r2SCAN+rVV10 predicts that Li3NbSe4 (Pmn2_1, #31) has a unit cell volume (Z = 2) of 398.2 Å³. HSE06 gives K2PdC2 (P-3m1, #164) a conventional cell volume of 121.5 Å³ and a number of atoms in the cell of 5. r²SCAN gives Ca2O (R-3m, #166) a unit cell volume (hexagonal axes, Z = 3) of 192.2 Å³. r²SCAN gives Cu2ClF (P4/mmm) (remark: doubtful) a volume of the unit cell of 55.47 Å³ and a number of formula units Z of 1. r²SCAN gives Ba2Zr3O8 (C2/m) a unit-cell volume (26 atoms) of 432.9 Å³. HSE03+SOC predicts that AuGeBi (P3m1) has a unit cell volume (3 atoms) of 73.26 Å³ and a volume per atom of 24.42 Å³. PBE gives Sn5C4Ge (I-4, #82) a conventional cell volume of 372.0 Å³ and a number of atoms in the cell of 20. MACE-MPA-0 (machine-learned potential) gives Ni4Pt5Cu (P4/mmm, #123) a unit cell volume (Z = 1) of 135.0 Å³ and a volume per atom of 13.50 Å³. r²SCAN predicts that Co3Ni2Pt (C2) has a volume of the conventional unit cell (Z = 4) of 277.4 Å³. r²SCAN predicts that MgHgO2 (R-3m, #166) has a conventional cell volume (hexagonal axes) of 160.0 Å³ and a number of formula units Z of 3. MS2 gives Tm2ZnS4 (Pnma) a unit cell volume of 639.8 Å³ and a number of formula units Z of 4. r²SCAN predicts that Al2AsSb (P3m1, #156) has a unit-cell volume (8 atoms) of 208.7 Å³.